First-principles data

crystal & symmetry & system & theory & remark & net magnetic moment [μB/atom] & measured \\
\hline
K2ZnV2O7 & P-421m & - & r2SCAN+U & - & 0.00 & - \\
Ti6NiSn2 & P-62m & - & DFT-r2SCAN & - & 0.00 & - \\
WSiTe & P4/nmm, No. 129 & - & r2SCAN+D4 & - & 0.00 & - \\
PtCoFe$_{10}$ & P$\bar{1}$, No. 2 & - & DFT-HSE06 & - & 2.63 & - \\
Rb2Pt(IO3)6 & R-3 & - & DFT-r2SCAN & - & 0.00 & - \\
AmMoO4Br & P-1 & - & DFT-r2SCAN & - & 0.00 & - \\
ErFe6Sn4Ge2 & P6/mmm & - & DFT-r2SCAN & 4f moments left out & 0.00 & - \\
PuThO$_4$ & R$\bar{3}$m, No. 166 & - & DFT-r2SCAN & - & 0.67 & - \\
PdNiF6 & R-3 & spins parallel & AM05 & - & 0.25 & PdNiF6 (LiSbF6 type, R-3): saturation moment per atom 0.177 μB (4.2 K, magnetization vs 1/H) \\
HfPbSiO$_5$ & P$\bar{1}$, No. 2 & - & DFT-r2SCAN & - & 0.00 & - \\
V$_2$SnHf$_2$S$_{10}$ & P$\bar{3}$m1, No. 164 & on the lattice of Hf2SnV2Se10 & r2SCAN+rVV10 & - & 0.13 & - \\
FeC$_6$O$_4$Cl$_2$·3H$_2$O & C2/c, No. 15 & - & r2SCAN+U+rVV10 & - & 0.18 & - \\
MnLaAsO$_6$ & P312, No. 149 & on the lattice of LaMnSbO6 & r2SCAN+rVV10 & - & 0.33 & - \\
YTaFe & P4/nmm & - & DFT-r2SCAN & - & 0.00 & - \\
Mn$_5$Ge & - & slab model of the (100) surface, about 7 Å thick, with Fe for the outermost Mn & DFT (LDA) & doubtful & 1.07 & - \\
GaBe$_8$Co & R$\bar{3}$m, No. 166 & - & DFT-r2SCAN & - & 0.00 & - \\